Simulation summary

Within r2SCAN meta-GGA, orthorhombic ZrGeSi in Cmcm, orthorhombic is found to have a theoretical density of 6.06 g/cc, an atomisation energy per atom of 5.37 eV atom⁻¹ and a Fermi-level density of states of 0.215 per eV per atom.
tetragonal Hf5Te4 in I4/m, tetragonal was studied in r2SCAN meta-GGA, where its theoretical density equals 10.69 g/cc, its signed distance to the hull of all other phases (positive above) equals 27 meV per atom, its atomisation energy per atom equals 5.26 eV atom⁻¹ and its Fermi-level density of states equals 0.58 per eV per atom.